First-principles data

DFT-r2SCAN run on YZn₂In [Pmma, no. 51] finished: abs. cross section per particle volume (small sphere in water, 400–700 nm) = 13 μm²/μm³, abs. cross section per particle volume (small sphere in water, 700–1350 nm) = 4.5 μm²/μm³